Computed values

Q: What does DFT (LDA) give for rock-salt silver monobromide?
A: The volume of the unit cell is 173.8 Å³, the number of formula units Z is 4 and the volume per atom is 21.73 Å³.

Task: estimate the MACE-MPA-0 (machine-learned potential) result for LaLuP2 (Imma, No. 74).
Answer: volume of the unit cell (32 atoms) 776.9 Å³

Task: estimate the DFT (r2SCAN) result for W2CoOs4Ir (Amm2, No. 38).
Answer: volume of the unit cell (16 atoms) 223.7 Å³

Q: What does DFT (r2SCAN) give for Ba2SmCu3O6 (P4/mmm, No. 123)?
A: The volume of the unit cell (12 atoms) is 178.7 Å³.

Q: What does DFT (LDA) give for MoRu (P4/mmm, No. 123)?
A: The volume of the unit cell is 28.24 Å³, the number of formula units Z is 1 and the volume per atom is 14.12 Å³.

Q: What does r2SCAN+rVV10 give for Ti4NiPt3Ge4 (P-43m, No. 215)?
A: The volume of the unit cell (12 atoms) is 201.5 Å³ and the volume per atom is 16.79 Å³.

Q: What does DFT (PBEsol) give for Hg4ZnS4Te (Imm2)?
A: The volume of the unit cell is 512.5 Å³ and the number of atoms in the cell is 20.

Task: estimate the DFT (r2SCAN) result for Zn2HfSnN4 (P21, No. 4).
Answer: volume of the unit cell (16 atoms) 215.0 Å³

Q: What does DFT (LDA) give for Zr2SSe3 (P3m1, No. 156)?
A: The volume of the unit cell (6 atoms) is 138.4 Å³.

Q: What does DFT (r2SCAN) give for Ba4Mn2TaSbO11F (I4mm, No. 107)?
A: The volume of the unit cell is 546.8 Å³, the number of formula units Z is 2 and the volume per atom is 13.67 Å³.

Q: What does HISS give for CsRb2NbSe3Te (Cm, No. 8)?
A: The volume of the unit cell (Z = 2) is 642.8 Å³ and the volume per atom is 40.17 Å³.

Task: estimate the DFT (r2SCAN) result for barium calcium tungsten oxide (I4/m, No. 87).
Answer: volume of the unit cell (Z = 2) 298.3 Å³

Q: What does DFT (r2SCAN) give for CaLaFe2O6 (Pmn21, No. 31)?
A: The volume of the unit cell (20 atoms) is 227.8 Å³ and the volume per atom is 11.39 Å³.

Q: What does hybrid DFT (HSE06) give for ZrTi3C2S2 (P3m1, No. 156)?
A: The volume of the unit cell is 103.8 Å³ and the number of formula units Z is 1.

Task: estimate the DFT (PBEsol) result for Ni5Cu (P4/mmm, No. 123).
Answer: volume of the unit cell 63.13 Å³ and number of atoms in the cell 6

Task: estimate the MACE-MPA-0 (machine-learned potential) result for NiAs-type titanium monoarsenide.
Answer: volume of the unit cell (Z = 2) 72.34 Å³